First-principles data

[DFT-r2SCAN] samarium rhodium antimonide (SmRhSb) (space group Pnma, no. 62): unit-cell volume (12 atoms) = 263.5 Å³
[r2SCANh] GaAl3P2Sb2 (space group R3m, no. 160): unit-cell volume (hexagonal axes) = 590.0 Å³, number of formula units Z = 3